DFT results

triclinic CaNiP2O7 (space group P-1, triclinic)
functional: r2SCAN+U
average net Bader charge per Ca atom: 1.67 e
average net Bader charge per Ni atom: 1.45 e
average net Bader charge per P atom: 3.87 e
average net Bader charge per O atom: -1.55 e

CrNi14Ge (space group P4/mmm)
functional: r2SCAN
average net Bader charge per Cr atom: 0.83 e
average net Bader charge per Ni atom: -0.07 e
average net Bader charge per Ge atom: 0.17 e